DFT results

Sc₂Ni₁₂P₇ in #174 | r2SCAN | volume-normalized absorption cross section of a small nanosphere in water (400–700 nm) 17 μm²/μm³ | volume-normalized absorption cross section of a small nanosphere in water (700–1350 nm) 6.1 μm²/μm³
Y₄Cu₂ZnAl in #166 | r2SCAN | volume-normalized absorption cross section of a small nanosphere in water (400–700 nm) 18 μm²/μm³ | volume-normalized absorption cross section of a small nanosphere in water (700–1350 nm) 8.5 μm²/μm³
HoCo₃Cu₂ in #191 | r2SCAN | volume-normalized absorption cross section of a small nanosphere in water (400–700 nm) 15 μm²/μm³ | volume-normalized absorption cross section of a small nanosphere in water (700–1350 nm) 4.9 μm²/μm³
Fe₅Si in #123 | r2SCAN | volume-normalized absorption cross section of a small nanosphere in water (400–700 nm) 15 μm²/μm³ | volume-normalized absorption cross section of a small nanosphere in water (700–1350 nm) 4.8 μm²/μm³
perovskite LaPdO₃ | r2SCAN | volume-normalized absorption cross section of a small nanosphere in water (400–700 nm) 25 μm²/μm³ | volume-normalized absorption cross section of a small nanosphere in water (700–1350 nm) 11 μm²/μm³
H₂ICl₂ in #15 | r²SCAN+rVV10 | volume-normalized absorption cross section of a small nanosphere in water (400–700 nm) 3.0 μm²/μm³ | volume-normalized absorption cross section of a small nanosphere in water (700–1350 nm) 16 μm²/μm³
Ba₂Au₆Sn₃ in #189 | r2SCAN | volume-normalized absorption cross section of a small nanosphere in water (400–700 nm) 22 μm²/μm³ | volume-normalized absorption cross section of a small nanosphere in water (700–1350 nm) 6.6 μm²/μm³
Hg₂USe₂ in #12 | r²SCAN+rVV10 | volume-normalized absorption cross section of a small nanosphere in water (400–700 nm) 11 μm²/μm³ | volume-normalized absorption cross section of a small nanosphere in water (700–1350 nm) 5.0 μm²/μm³